Calculated properties

We ran r2SCAN+rVV10 on RuHBrCl6 [C2] and found that its quadrupole coupling size (H) is 0.042 MHz, its highest NQR line (H) is 0.035 MHz, its field gradient Vzz (Br) is 124 ×10²¹ V/m², its field gradient's asymmetry (Br) is 0.00, its quadrupole coupling size (Br) is 926 MHz and its highest NQR line (Br) is 463 MHz. We ran r2SCAN meta-GGA on FeMnSi<sub>2</sub> [No. 4] and found that its formation energy is -0.29 eV/atom. When B<sub>2</sub>NP [No. 122] is calculated with SOGGA11 (remark: without LO-TO splitting), the highest zone-center phonon is 924 cm-1. We ran PET-OMat-S (machine-learned potential) on AlZn<sub>2</sub>Au<sub>3</sub> [No. 65] (at a pressure of 10 GPa) (remark: without LO-TO splitting) and found that its highest zone-center phonon is 276 cm-1. We ran r2SCAN meta-GGA on GaZn<sub>4</sub>Ca<sub>5</sub> [No. 123] and found that its volume is 24.4 Å³/atom. When Sc3MnGa3Ge2 [P-62m] is calculated with r2SCAN meta-GGA, the elastic constant (C11) is 159 GPa, the elastic constant (C12) is 50.3 GPa, the elastic constant (C13) is 67.4 GPa, the elastic constant (C33) is 165 GPa and the elastic constant (C44) is 78.1 GPa. When GaNiCoMn [No. 216] is calculated with r2SCAN meta-GGA, the log moment slope with log volume is 0.39 and the hydrostatic bulk modulus is 179 GPa. We ran DFT (PBEsol) on CuCdLa<sub>2</sub> [No. 38] and found that its volume is 26.2 Å³/atom. When the (102) surface of Ag2CdSnS4 [I-42m] (ending in Ag2CdSnS4 over Ag2CdSnS4) is calculated with r2SCAN+rVV10, the tensile surface stress averaged over directions is 0.4 N/m. When PbMgRbCs [No. 11] is calculated with r2SCAN meta-GGA, the volume is 46.6 Å³/atom. We ran r2SCAN+rVV10 on AgYTe<sub>2</sub> [No. 156] (calculated at 300 K) and found that its lattice thermal conductivity (a) is 1.1 W/(m K), its lattice thermal conductivity (b) is 1.1 W/(m K) and its lattice thermal conductivity (c) is 0.66 W/(m K). We ran DFT (PBEsol) on RuLa<sub>2</sub>Te [No. 166] and found that its bulk modulus is 64 GPa. When P6/mmm YSi<sub>2</sub>(10-11)/P4/nmm CuMnAs(110) is calculated with r2SCAN+rVV10, the work of separation is 1.80 J/m², the shortest distance across is 2.29 Å and the contact potential is -0.0479 eV. We ran r2SCAN+rVV10 on PuPa<sub>2</sub>Rb<sub>2</sub>Te<sub>6</sub> [No. 12] and found that its sizes of spin moments (with spin-orbit coupling, Pa) is 1.10 μB, its sizes of spin moments (with spin-orbit coupling, Pu) is 5.05 μB and its net spin moment (with spin-orbit coupling) is 7.68 μB per formula unit. We ran r2SCAN+U on Sr3Fe2RuO9 [P-3m1] and found that its bulk modulus is 169 GPa. When Ca2SnS [R-3m] is calculated with r2SCAN+rVV10, the volume is 26.8 Å³/atom. We ran SevenNet-l3i5+D3(BJ) (machine-learned potential) on Ti<sub>2</sub>LaKO<sub>6</sub> [No. 12] and found that its lowest optical phonon at the zone centre (negative if imaginary) is -28.09 cm⁻¹. When a Pnna BiTaO<sub>4</sub>(010)/P6<sub>3</sub>/mmc BaAgSb(0001) junction is calculated with r2SCAN+rVV10 with HSE06 band edges, the valence offset (film less substrate) is -3.36 eV and the conduction offset (film less substrate) is 0.50 eV. We ran r2SCAN meta-GGA on Ga<sub>2</sub>CuHf<sub>2</sub> [No. 12] and found that its mean Bader basin volume (Hf) is 15.7 Å³, its mean Bader basin volume (Cu) is 15.6 Å³ and its mean Bader basin volume (Ga) is 18.8 Å³. When a random alloy of Mo3S3Se [R-3] is calculated with r2SCAN meta-GGA, the formation energy is -0.74 eV/atom. When Al<sub>6</sub>Zn<sub>2</sub>Cu [No. 189] is calculated with HSE06 hybrid DFT, the calculated band gap is 0.00 eV. When brucite Mg(OH)2 [P-3m1] is calculated with BLYP, the highest phonon at Γ with LO-TO splitting is 3742 cm⁻¹. We ran r2SCAN meta-GGA on CrB-type YSi and found that its wavelength (dip in reflectance) is 710 nm and its reflectance (dip in reflectance) is 40 %. When N-terminated Ta<sub>2</sub>N(−12−11) covered by TiN(001) is calculated with r2SCAN+rVV10, the work of separation is 2.35 J/m², the work of adhesion (at most twice the metal's surface energy) is 2.35 J/m², the contact angle is 71.4 degrees and the spacing is 1.69 Å.